## C₆H₆AgNO₄ (P2₁/c, monoclinic)
r2SCAN+rVV10 results
elastic constant (C46): -9.1 GPa

## Ca5InSn4 (P4/mmm)
r2SCAN results
elastic constant (C11): 74.1 GPa
elastic constant (C12): 16.1 GPa
elastic constant (C13): 27.1 GPa
elastic constant (C33): 96.2 GPa
elastic constant (C44): 29.6 GPa
elastic constant (C66): 25.5 GPa

## Sc4MgRu5 (P4/mmm)
r2SCAN results
elastic constant (C11): 231 GPa
elastic constant (C12): 104 GPa
elastic constant (C13): 104 GPa
elastic constant (C33): 224 GPa
elastic constant (C44): 50.2 GPa
elastic constant (C66): 45.3 GPa

## SnCr₂ZnO₆ (R3, rhombohedral)
r2SCAN+U and HSE06 results
elastic constant (C11): 358 GPa
elastic constant (C12): 164 GPa
elastic constant (C13): 137 GPa
elastic constant (C33): 285 GPa
elastic constant (C44): 99.3 GPa
elastic constant (C14): 1.5 GPa

## Y₃Se₄ (C2/m, monoclinic)
r2SCAN+rVV10 results
elastic constant (C11): 82.0 GPa
elastic constant (C12): 37.9 GPa
elastic constant (C13): 30.8 GPa
elastic constant (C22): 111 GPa
elastic constant (C23): 19.4 GPa
elastic constant (C33): 109 GPa

## GeRuSe (Pmn2₁, orthorhombic)
r2SCAN results
elastic constant (C44): 125 GPa
elastic constant (C55): 65.9 GPa
elastic constant (C66): 112 GPa

## Bi₄Ni₄Zr₂Hf (I-42m, tetragonal)
r2SCAN results
elastic constant (C11): 194 GPa
elastic constant (C12): 62.7 GPa
elastic constant (C13): 62.3 GPa
elastic constant (C33): 188 GPa
elastic constant (C44): 52.9 GPa
elastic constant (C66): 58.9 GPa

## HfZrSn4 (Amm2)
r2SCAN results
elastic constant (C44): 45.7 GPa
elastic constant (C55): 52.4 GPa
elastic constant (C66): 75.4 GPa